## Ta2BBi (Cmcm, #63), gap: HSE06
r²SCAN, with independent particles results
thickness giving an optical density (OD) of 3 at a wavelength of 193 nm: 46 nm
n_film(193 nm): 1.82
imaginary refractive index k of the film at 193 nm: 2.33